Simulation summary

| Compound | Space group | Theory | Lowest q = 0 optical phonon frequency ν_opt (minus sign if imaginary) [cm⁻¹] |
|---|---|---|---|
| MgZnRb2F6 | Fm-3m | PET-MAD-S 1.6 (machine-learned potential) | 115.9 |